{"formula": "HgInPSe", "sg": "R3m", "xc": "HSE06+D3", "calculated direct gap Eg^dir [eV]": 0.73, "calculated energy gap including spin-orbit interaction [eV]": 0.63, "density ρ [g/cm^3]": 6.73, "formation energy with respect to competing phases [meV/atom]": 19}
{"formula": "C13H16ClCuN3O3", "sg": "P-1", "xc": "r2SCAN+rVV10", "calculated direct gap Eg^dir [eV]": 1.55}
{"formula": "monoclinic Sr2CaSnS4", "sg": "P2/m, #10", "xc": "HSE06", "calculated direct gap Eg^dir [eV]": 2.65, "calculated energy gap including spin-orbit interaction [eV]": 2.45, "calculated Eg^dir (with SOC) [eV]": 2.62}
{"formula": "Ca6N3H2Br", "sg": "P-3m1", "xc": "HSE06", "calculated direct gap Eg^dir [eV]": 3.11, "calculated energy gap including spin-orbit interaction [eV]": 3.11}